Computed values

A complex of a niobium atom occupying a hafnium lattice site and a tin atom occupying a hafnium lattice site (NbHf–SnHf) in baddeleyite-type hafnium dioxide was studied in HSE06 hybrid DFT, where its net magnetic moment of the defect with charge +1 equals 0 μB, its net magnetic moment of the defect with charge 0 equals 1 μB, its net magnetic moment of the defect with charge -2 equals 1 μB and its net magnetic moment of the defect with charge -3 equals 2 μB.